Simulation summary

ZnBe2Te3 (Cc); r²SCAN; volume of the unit cell (Z = 4) 587.8 Å³
ReCsCl6 (R-3, No. 148); PBEsol; unit-cell volume (hexagonal axes) 662.1 Å³; number of atoms in the cell 24